Calculated properties

Compound & Space group & Functional & Net moment [μB per atom] \\
\hline
VCu2O4 & I41/amd & DFT-r2SCAN & 0.14 \\